CuZnBr3 (space group C2/m, monoclinic); r2SCAN+rVV10; E_f -0.69 eV atom⁻¹
KAgO(110) [I4/mmm] covered by YSF(0001) [P63/mmc]; r2SCAN+rVV10; ideal work of separation (W_sep) 0.968 J/m²; shortest nearest-neighbor distance across the interface 2.15 angstrom; interface dipole potential step ΔV 3.25 eV